With r²SCAN, we obtain for tetragonal CaPdAl₆ (space group P4/mmm, tetragonal) (-1.6% biaxial strain in the (001) plane) an out-of-plane strain normal to (001) of 1.755 %.